Crystal & Space group & Method & Cell volume V [Å³] & Number of atoms in the cell & Volume per atom [Å³] \\
\hline
W3AlC2 & P63/mmc & DFT-PBEsol & 147.9 & 12 & 12.32 \\